compound  symmetry  functional  energy of mixing from Ga2SnTe and Ga2SnS in the I-42d structure [meV/atom]
Ga4Sn2TeS  I-4, #82  TM  9.766